First-principles data

BaGa$_4$Se$_7$ (space group Pc); vdW-DF2; conventional cell volume 716.6 Å³; number of formula units Z 2; volume per atom 29.86 Å³
ordered Sn$_{0.25}$Si$_{0.75}$ (space group P1); HSE; unit cell volume (12 atoms) 251.6 Å³
Ta$_6$Fe$_5$Ni (space group Immm); r²SCAN; unit cell volume 345.4 Å³; number of atoms in the cell 24
CuScO (space group P3); r²SCAN; volume of the unit cell (72 atoms) 946.8 Å³; volume per atom 13.15 Å³
Nb$_2$AsP (space group Imm2); MACE-MPA-0 (machine-learned potential); conventional cell volume 132.0 Å³; number of formula units Z 2
HgInSbTe (space group I2$_1$2$_1$2$_1$); r²SCAN; unit-cell volume (Z = 4) 572.2 Å³
α-FeSi$_2$; r²SCAN; volume of the conventional unit cell (Z = 1) 36.75 Å³
YZr3N4 (space group R-3m); r²SCAN; conventional cell volume (hexagonal axes, Z = 3) 301.9 Å³; volume per atom 12.58 Å³
CrO$_3$ (space group Ama2); r²SCAN+U+rVV10; unit cell volume (Z = 4) 219.7 Å³; volume per atom 13.73 Å³
rutile-type ZrO$_2$; GGA-PBEsol; unit cell volume (6 atoms) 76.30 Å³
Gd$_3$CoAu$_5$ (space group R-3); PBE+U; cell volume V (hexagonal axes, 54 atoms) 1164 Å³
TaV$_2$MoO$_6$ (space group R3); r²SCAN (remark: doubtful); unit cell volume (hexagonal axes, Z = 3) 330.4 Å³
SiTeS (space group P2$_1$/c); optB86b-vdW; volume of the unit cell 345.0 Å³; number of atoms in the cell 12; volume per atom 28.75 Å³
Cu6In3AlGa2O12 (space group P-31m); MACE-MPA-0 (machine-learned potential); unit cell volume (Z = 1) 305.4 Å³; volume per atom 12.72 Å³
Ag$_2$CdSnO$_4$ (space group P4mm); rVV10; conventional cell volume (8 atoms) 127.4 Å³
SnZrS$_2$Se$_2$ (space group P-3m1); PBE+D3(BJ); unit cell volume (Z = 1) 139.7 Å³
Tl2BrCl (space group Fd-3m); r²SCAN+rVV10; cell volume V 2177 Å³; number of atoms in the cell 64
MgCdTe$_2$ (space group I-42d); PBE+D3; volume of the unit cell 548.9 Å³; number of formula units Z 4; volume per atom 34.31 Å³
Cs$_3$YF$_6$ (space group I4/mmm); r²SCAN+rVV10; unit-cell volume (20 atoms) 487.6 Å³
Cs$_3$Na$_6$SbAs$_2$O$_{12}$ (space group I222); r²SCAN; volume of the conventional unit cell 827.5 Å³; number of atoms in the cell 48; volume per atom 17.24 Å³
TlPO4 (space group Cmcm); HSE; volume of the conventional unit cell (24 atoms) 317.8 Å³
CrSi (space group P2$_1$3); BLYP; volume of the unit cell (Z = 4) 101.5 Å³
Y$_2$ScPt$_6$Pd$_3$ (space group C2/m); GGA-PBEsol; unit-cell volume (Z = 2) 391.2 Å³
L12 PdPt$_3$; LDA; conventional cell volume 58.34 Å³; number of atoms in the cell 4; volume per atom 14.58 Å³
Pt$_2$GeSi (space group Pmc2$_1$); PET-OMat-S (machine-learned potential); unit cell volume 128.7 Å³; number of formula units Z 2
Rb$_4$SiO$_4$ (space group P-1); MACE-MPA-0 (machine-learned potential); cell volume 376.2 Å³; number of atoms in the cell 18
Ce$_3$In (space group Pm-3m); r²SCAN; unit cell volume (Z = 1) 117.4 Å³; volume per atom 29.35 Å³
Ag$_8$Mn$_7$TeF$_{48}$ (space group P1); r²SCAN+U; unit cell volume 842.9 Å³; number of formula units Z 1
cubic double perovskite Cs$_2$AgInBr$_6$; GGA-PBE; cell volume (Z = 4) 1423 Å³
WAl$_4$ (space group Cm); PET-OMATPES (a learned potential that was trained on r²SCAN), at its own relaxed structure and not DFT's; unit-cell volume (Z = 6) 473.7 Å³
Sc$_2$YAl$_2$N$_5$ (space group C2/m); GGA-PBE; cell volume V (Z = 2) 220.5 Å³; volume per atom 11.03 Å³
V$_6$CrMo$_3$Al$_2$ (space group I4mm); GGA-PBEsol; volume of the conventional unit cell 329.8 Å³; number of formula units Z 2